## gallium antimonide-I, Be dopant on a Ga site next to a Ga-on-Sb antisite
DFT-r2SCAN results
pair binding energy for (Be(Ga)-Ga(Sb)) (q = -3) formed from Be(Ga) (q = -1) + Ga(Sb) (q = -2) (> 0 is attractive): -0.88 eV

## cubic La2Sn2O7(100)/hexagonal GaN(11-20)
r2SCAN+rVV10 results
d_min (film–substrate): 1.87 Å

## trigonal Al4ZnFe7 (P-3m1)
DFT-r2SCAN results
volume: 12.5 Å3/atom

## Sc3AsSe2 (Immm)
DFT-r2SCAN results
slope of ω(P) for the highest-energy phonon: 4.1 cm-1/GPa
Gruneisen parameter of the highest phonon mode: 1.33
smallest Gruneisen parameter of phonon modes at 50 cm-1 and above: 0.0
bulk modulus (K): 86 GPa

## zircon-type lutetium orthovanadate (I4_1/amd), Mo dopant on a vanadium site
DD-RSH-CAM results
remark: further charges may be stable
E(0/+) - E_VBM: 4.66 eV
donor ionization energy (0/+): 1.33 eV

## trigonal ZnCu2Y3Mg3 (P31m)
sX-LDA results
electronic density of states near the Fermi level (within about 0.4 eV): 0.736 states/eV per atom

## hexagonal Bi3La5 (P6_3/mcm)
r2SCAN+rVV10 results
bulk elastic modulus: 54 GPa

## cubic V2CuSe4 (Fd-3m)
DFT-r2SCAN results
average Cu Bader charge: 0.50 e
average V Bader charge: 1.40 e
average Se Bader charge: -0.83 e

## La2GeI2 (R-3m), As on Ge's site, in the growth that favours it most
r2SCAN+rVV10 with HSE06 band edges results
remark: Its formation energy is below zero at every Fermi level, so either the crystal takes up this defect in bulk, or a competing phase that would limit it isn't listed
formation energy with the Fermi level at midgap: -0.52 eV

## NaSr3Ta4O12 (Im-3)
DFT-r2SCAN results
formation energy from the elements: -3.09 eV atom⁻¹

## Sc6O5 (C2/m)
DFT-r2SCAN results
elastic stiffness constant C11: 282 GPa
elastic stiffness constant C12: 108 GPa
elastic stiffness constant C13: 107 GPa
elastic stiffness constant C22: 287 GPa
elastic stiffness constant C23: 103 GPa
elastic stiffness constant C33: 287 GPa

## SrGe2P2 (R-3m), C substituting for P, 1 in 14
r2SCAN+rVV10 results
electronic density of states near the Fermi level (within about 0.4 eV): 0.096 states/eV per atom